Calculations on ThPdSn (space group #216) with r2SCAN yield a unit cell volume (Z = 4) of 311.5 Å³.
Calculations on TlLuF6 (space group #11) with r2SCAN yield a unit cell volume (Z = 2) of 193.3 Å³.
Calculations on NiCuAl2 (space group #225) with PET-OMat-S (machine-learned potential) yield a volume of the conventional unit cell of 200.3 Å³ and a number of formula units Z of 4.
With r2SCAN, we obtain for LiNi2O4 spinel a conventional cell volume of 514.1 Å³ and a number of formula units Z of 8.
Calculations on Y2SnN (space group #194) with PBEsol yield a unit cell volume of 161.5 Å³ and a number of atoms in the cell of 8.
Calculations on HfTi2O6 (space group #5) with PET-OMat-S (machine-learned potential) yield a unit cell volume (Z = 2) of 386.1 Å³ and a volume per atom of 21.45 Å³.
Calculations on Rh2Al3 (space group #164) with HSE06 yield a unit cell volume of 75.81 Å³, a number of atoms in the cell of 5 and a volume per atom of 15.16 Å³.
Calculations on RbK2Ag3Bi2 (space group #166) with r2SCAN yield a unit cell volume (hexagonal axes) of 788.6 Å³ and a number of atoms in the cell of 24.
With HSE06, we obtain for gadolinium metaborate (GdB3O6) (space group #2) a cell volume (20 atoms) of 234.6 Å³.
With HSE06, we obtain for Li3SbSe4 (space group #121) a cell volume V (16 atoms) of 405.5 Å³.
With PET-MAD-S 1.6 (machine-learned potential), we obtain for Rb2LiOCl (space group #123) a unit cell volume (Z = 1) of 119.1 Å³.
With PET-MAD-S 1.6 (machine-learned potential), we obtain for BiGaF6 (space group #148) a cell volume V (hexagonal axes) of 345.6 Å³ and a number of atoms in the cell of 24.
Calculations on Cd2MgSe3 (space group Imm2) with PBEsol yield a cell volume V of 330.0 Å³ and a number of formula units Z of 2.
Calculations on Na2LiSi3B3 (space group P63/mcm) with r2SCAN yield a cell volume (Z = 2) of 274.1 Å³.
Calculations on MgAuCuGa (space group #216) with HSE12s yield a conventional cell volume (Z = 4) of 252.3 Å³.
Calculations on TaWTe4 (space group #8) with r²SCAN+rVV10 yield a unit-cell volume (12 atoms) of 313.4 Å³.